Calculated properties

formula  space group  functional  remark  total spin moment [μB per formula unit]
Li5EuGe2  R-3m  r2SCAN+rVV10  the magnetic order is undecided  0.00